First-principles data

r2SCAN meta-GGA predicts that CaPdPb [Pnma] has an unsigned quadrupole coupling constant (QCC) of Pd of 109 MHz, a highest Pd NQR frequency of 32.1 MHz, an EFG tensor eigenvalue Vzz for Pb of 32.6 ×10²¹ V/m² and a (Vxx − Vyy)/Vzz at the Pb site of 0.30.
r2SCAN meta-GGA gives Li3AlMo2O6(AsO4)2 [P-1] (at 300 K) a median phonon mean free path for heat conduction of 6.6 nm, a median vg of heat-carrying phonons of 3.0 km s⁻¹ and a median τph (heat carriers) of 2.3 ps.
r2SCAN meta-GGA gives La2Mg4NiPt [Amm2] a second-order elastic constant C44 of 18.2 GPa, a second-order elastic constant C55 of 34.4 GPa and a second-order elastic constant C66 of 49.7 GPa.
HSE03 gives Zr substituting for Ag in AgBC4N4 [P-43m] (1 in 4) (remark: doubtful: the run may have ended in a false, metastable or unconverged electronic or spin state) a theoretical highest occupied to lowest unoccupied eigenvalue gap of 0.259 eV.
r2SCAN meta-GGA gives the (001) surface of Cu3V2O8 [P21/c] (terminated by O (out of VO) over O, V (out of VO) and Cu) a change in distance of the outermost O atoms from the slab midplane on relaxation of 0.00 Å.
r2SCAN with HSE06 band edges predicts that a Zn-on-Ga substitution in rhombohedral GaF3 (remark: further charges may be stable) has a zero-phonon transition energy for electron capture by the q = 0 defect of 4.05 eV, a Franck–Condon shift for electron capture at charge 0 of 1.48 eV, a ⟨ħω⟩ (e⁻ capture, initial q = 0) of 73 meV, a lower bound on the Huang–Rhys factor S for electron capture in charge state 0 of 20.4, a configuration-coordinate crossing-point barrier for electron capture by the 0 charge state of 1.11 eV and a peak photon energy emitted if electron capture by the 0 charge state is radiative of 2.57 eV.
DFT (PBEsol) gives RhCu4 [I4/mmm] a softest optical mode frequency at q = 0 (negative if unstable) of 106.8 1/cm, a 300 K lattice-scattering resistivity in the basal plane of 8.729 micro-ohm cm, a phonon-limited resistivity along the c axis at room temperature of 12.26 micro-ohm cm, an electron-phonon interaction constant lambda of 0.272 and an electron mean free path λ (300 K) of 9.424 nm.
r2SCAN+rVV10 gives R32 Ni3Se2(10-11) on an I41md NbP(001) substrate a shortest interatomic distance across the interface of 2.45 Å.
r2SCAN + spin-orbit coupling gives BaMg2P2 [P-3m1] an undoped Seebeck coefficient at 900 K in the density-of-states scattering model of -494 uV/K.
r2SCAN meta-GGA predicts that KBeP [Pnma] has an E above hull of 0.0 meV/atom, an E_coh per atom of 3.27 eV atom⁻¹ and a density of 1.93 g/cm3.
r2SCAN meta-GGA predicts that Ca2BiO4 [Pbam] has an EFG tensor eigenvalue Vzz for Ca of 2.33 ×10²¹ V/m², a (Vxx − Vyy)/Vzz at the Ca site of 0.93, an unsigned quadrupole coupling constant (QCC) of Ca of 2.30 MHz, a highest Ca NQR frequency of 0.447 MHz, an EFG tensor eigenvalue Vzz for Bi of -22.0 ×10²¹ V/m² and a (Vxx − Vyy)/Vzz at the Bi site of 0.88.
r2SCAN+rVV10 gives C6H14N2O2Si [P-1] an avg. Bader vol. (N) of 14.8 Å3, an avg. Bader vol. (H) of 7.6 Å3, an avg. Bader vol. (Si) of 4.3 Å3, an avg. Bader vol. (C) of 9.4 Å3 and an avg. Bader vol. (O) of 15.3 Å3.
r2SCAN meta-GGA gives the (110) surface of BeSnAsP [I212121] (terminated by As over BeSn, from the bulk band edges) a VBM depth below vacuum of 5.15 eV.
HSE06 hybrid DFT predicts that PtAu2AgIn2 [R3m] (at 6 GPa) has a theoretical band gap of 0.00 eV.
r2SCAN meta-GGA predicts that Y4MgZnAl2 [R-3m] has an Y 4d contribution to N(EF) in states per eV per Y atom of 0.93, a Zn 3d contribution to N(EF) in states per eV per Zn atom of 0.016 and an Al 3p contribution to N(EF) in states per eV per Al atom of 0.083.
PET-OMAD-S (machine-learned potential) gives BaPtAl2 [Cmcm] a bulk modulus B0 of 59 GPa.